Q: What does BEEF-vdW give for EuAg2Ga2 [I4/mmm, No. 139]?
A: The magnetic moment is 1.4 μB per atom.

Task: estimate the r2SCAN+rVV10 result for Pb2Cu3O2(NO3)2(SeO3)2 [Cmc21].
Answer: magnetic moment 0.1 μB per atom

Task: estimate the DFT-r2SCAN result for Zr2TiSi2 [P4/mbm, No. 127].
Answer: magnetic moment 0.0 μB per atom

Task: estimate the r2SCAN+rVV10 result for Zr3RhO [Cmcm].
Answer: magnetic moment 0.0 μB per atom

Task: estimate the r2SCANh result for GeWO4 [Pna2_1, No. 33].
Answer: magnetic moment 0.0 μB per atom

Q: What does DFT-r2SCAN give for Cs4Ag3CaF12 [Im-3m, No. 229]?
A: The magnetic moment is 0.0 μB per atom.

Q: What does SCAN give for Fe4Pt3Ni [Pmmm, No. 47]?
A: The magnetic moment is 1.8 μB per atom.

Q: What does DFT-r2SCAN give for K2SO3 [P-3m1, No. 164]?
A: The magnetic moment is 0.0 μB per atom.

Task: estimate the HISS result for Cd2FeHgTe4 [Pmm2, No. 25] ([010] axis strained by +2.25%, remaining dimensions unchanged).
Answer: magnetic moment 0.0 μB per atom

Task: estimate the r2SCAN+rVV10 result for CaRhCoP2 [I-4m2] (+4.5% shear strain between [110] and [001]).
Answer: magnetic moment 0.2 μB per atom

Task: estimate the DFT-PBEsol result for the (101) surface of BaMn2Ge2 [I4/mmm] (3.8 Å film).
Answer: magnetic moment 1.2 μB per atom

Q: What does r2SCAN+U give for KMoF4 [P-1, No. 2]?
A: The magnetic moment is 0.0 μB per atom.

Task: estimate the r2SCAN+U result for BaFeSn2F8 [P-1].
Answer: magnetic moment 0.3 μB per atom

Task: estimate the DFT-r2SCAN result for CaSmAl4 [F-43m, No. 216] (remark: 4f moments left out).
Answer: magnetic moment 0.0 μB per atom

Q: What does r2SCAN+U give for CaNi2F6 [P-31m, No. 162]?
A: The magnetic moment is 0.4 μB per atom.

Task: estimate the r2SCAN+rVV10 result for Cd(OH)F [Pnma].
Answer: magnetic moment 0.0 μB per atom